Computed values

With rev-vdW-DF2, we obtain for demicheleite-(I) (BiIS) a ρ of 6.61 g/cc. In experiments on BiIS (Pnma), the density is 6.87 g/cm³ (298 K, X-ray).